Calculated properties

Sn2Ge3Si3 (space group Cm) by LDA (remark: doubtful: the gap is so narrow that the bands may be inverted) => harmonic mean of the directional hole effective masses 0.107 m_0
Ti4SiC2 (space group Cmcm), (001) surface, ending in Ti over C by r2SCAN => E_vac − E_F 3.04 eV
Bi2SSe2 (space group C2/m) by r2SCAN => mean atomic volume 30.1 Å^3/atom
Pb2SnSTe2 (space group P3m1), -1.6% biaxial strain in the (0001) plane by PET-OMat-S (machine-learned potential) => lowest ω_opt(Γ) (< 0 if imaginary) 41.88 cm⁻¹
Ti2Sn3TaSe3S3 (space group P63) by HSE06 => calculated electronic band gap 0.00 eV
Sr3SnN (space group Pm-3m) by r2SCAN+rVV10 => Raman efficiency of the strongest peak 0 ×10⁻⁹ per cm per sr, Raman efficiency (total) 0 ×10⁻⁹ per cm per sr
Fe2HBr6 (space group P-1) by r2SCAN+U+rVV10 => energy above hull (E_hull) 88 meV atom⁻¹, volumetric mass density 3.83 g/cc
YInOTe2 (space group P4/nmm), lattice parameters set to YInOSe2 values by LAK => calculated electronic band gap 0.00 eV
YPd3Bi3 (space group Cmcm) by r2SCAN+rVV10 => heat of formation -0.50 eV/atom
Cu3In3SiSe8 (space group P-4) by r2SCAN+rVV10 shifted to the HSE06 gap => calculated offset of the absorption onset above the band gap 0.03 eV, direct optical absorption onset E_onset at 10 μm⁻¹ 2.44 eV, direct absorption coefficient at 589 nm 6.4 per μm, ideal PCE at 0.5 μm absorber thickness (direct transitions only) 31.4 %
BaNiO3(10-10) grown on TiO2(101) (P42/mnm) by r2SCAN+rVV10 => W_sep 0.625 J m⁻², minimum distance across the interface d_min 2.35 Å, interfacial dipole -2.37 eV
HoIn3 (space group Pm-3m), (110) surface, terminated by half a layer of In, with HoIn beneath by r2SCAN => E_vac − E_F 3.96 eV
MnRhTe, (110)-oriented film, film thickness ~11 Å, plane indexed on the ordered lattice, Cd replacing the outermost Mn atoms by PBEsol => electronic density of states near the Fermi level (within about 0.2 eV) 0.529 states/eV per atom, electron spin polarization in an energy window around E_F 57.78 %, max. atomic spin moment m_s 3.659 μ_B
Sr6CdSn(BO3)6 (space group R-3) by r2SCAN => average on-site force constant of Sr 115 N/m, average on-site force constant of Cd 128 N/m, average on-site force constant of Sn 471 N/m, average on-site force constant of B 612 N/m, average on-site force constant of O 303 N/m
SmAgO3 (space group Pm-3m) by PBEsol => volumetric mass density 7.979 g/cc, average distance from each atom to its closest neighbor 2.163 Å, cell length a 3.994 Å, mean Ag-site bond distance (CN = 6) 1.997 Å
MgZrPdHg (space group F-43m) by PBEsol => elastic tensor component C44 51.23 GPa, ν_H 0.370, longitudinal sound velocity v_l (polycrystalline) 4.122 km s⁻¹, polycrystalline shear wave velocity 1.873 km s⁻¹, Debye temperature Θ_D from the average sound velocity 237.7 K
Hf16.5Zr8.4Si6.6Al5.1O48.8N14.6 glass by r2SCAN+rVV10 (remark: a learned potential made the glass) => mean Born effective charge (BEC) on aluminum atoms 3.02 e, mean Born effective charge (BEC) on hafnium atoms 4.78 e, mean Born effective charge (BEC) on nitrogen atoms -2.91 e, mean Born effective charge (BEC) on oxygen atoms -2.40 e, mean Born effective charge (BEC) on silicon atoms 3.46 e, mean Born effective charge (BEC) on zirconium atoms 4.90 e
NbAlB3 (space group Cmcm) by r2SCAN => stiffness matrix element C44 205 GPa, stiffness matrix element C55 151 GPa, stiffness matrix element C66 133 GPa
humboldtine (FeC2O4·2H2O) by r2SCAN+U+rVV10 => stiffness matrix element C46 -1.4 GPa
In2Al6As6BiSb (space group Cm) by r2SCAN => heat of formation -0.39 eV/atom
orthorhombic OsB2 (space group Pmmn) by HSE06+D3 => elastic tensor component C33 880 GPa, elastic tensor component C44 244 GPa, elastic tensor component C66 226 GPa
Zr3NiIrPdAl3 (space group P-6) by r2SCAN => average interband contribution to Im(ε) in the 800–2500 nm range 33
Zr5Si2Bi (space group I4/mcm) by r2SCAN => calculated electronic band gap 0.00 eV
MgCd2O3 (space group Cc) by r2SCAN + SOC (remark: The undoped crystal's own electrons and holes change the coefficient by 10 μV/K or more up to 10¹⁸ per cm³ at 900 K, and the second set's often at heavier doping and lower temperature too. Those values hang on the gap, and on giving electrons and holes the same relaxation time. r2SCAN usually makes a gap too narrow. HSE06 gives these bands a gap of 2.01 eV) => electrical conductivity per relaxation time σ/τ of the undoped material at 600 K 0.00036 ×10¹⁸ per Ω m s, electrical conductivity per relaxation time σ/τ of the undoped material at 900 K 0.020 ×10¹⁸ per Ω m s
Pb4Bi3 (space group R-3) by r2SCAN+rVV10 => mean atomic volume 31.7 Å^3/atom
Ni9SbAs2 (space group P4/mmm) by r2SCAN => heat of formation -0.10 eV/atom
Heusler Co2NbAl (space group Fm-3m) by r2SCAN => mean atomic volume 13.1 Å^3/atom
TiTa5Al2C4 (space group P3m1), Nb(Ti) defect, 1 in every 4 substituted by HISS => electronic density of states near the Fermi level (within about 0.4 eV) 0.196 states/eV per atom
Cs6CmS4 (space group P63mc) by r2SCAN+rVV10 => total magnetization 0.00 μB per formula unit
SrMgSnSe4 (space group Fdd2) by r2SCAN+rVV10 => average Bader volume of Sr 20.1 Å^3, average Bader volume of Mg 6.9 Å^3, average Bader volume of Sn 20.1 Å^3, average Bader volume of Se 37.7 Å^3
CdHg5Se2Te4 (space group Cm), at 1 GPa by PBEsol => lowest ω_opt(Γ) (< 0 if imaginary) 17.72 cm⁻¹
Sc2TeSe2 (space group Immm), F on Te's site, in the growth that favours it most by r2SCAN+rVV10 with HSE06 band edges => energy of formation for net charge +1 with the electron chemical potential at the VBM 0.39 eV, energy of formation for net charge 0 with the electron chemical potential at the VBM 1.71 eV